Calculated properties

B<sub>6</sub>O<sub>12</sub>W (space group R-3), temperature: 300
functional: Boltzmann equation in r²SCAN
average κ<sub>L</sub> at 300 K (BTE, r2SCAN): 2.61 W/m-K
minimum over directions of the r2SCAN lattice thermal conductivity (LTC) at 300 K: 2.40 W/m-K
lattice thermal conductivity anisotropy κ<sub>max</sub>/κ<sub>min</sub> at 300 K (r2SCAN): 1.3
mean relative phonon linewidth at 300 K (r2SCAN): 3.0 %
wave-like tunneling fraction of the lattice thermal conductivity at 300 K from the Boltzmann transport equation with r2SCAN: 13.19 %

Al<sub>4</sub>Ge<sub>3</sub>O<sub>12</sub> (space group C2/m), temperature: 300
functional: Boltzmann equation in r²SCAN
average κ<sub>L</sub> at 300 K (BTE, r2SCAN): 23.90 W/m-K
minimum over directions of the r2SCAN lattice thermal conductivity (LTC) at 300 K: 14.9 W/m-K
anisotropy factor κ<sub>lat</sub>(max)/κ<sub>lat</sub>(min) at T = 300 K from the BTE with the r2SCAN meta-GGA: 2.56
mean ratio of phonon line width to phonon frequency at 300 K (DFT-BTE, r2SCAN): 0.83 %
wave-like tunneling fraction of the lattice thermal conductivity at 300 K from the Boltzmann transport equation with r2SCAN: 2.30 %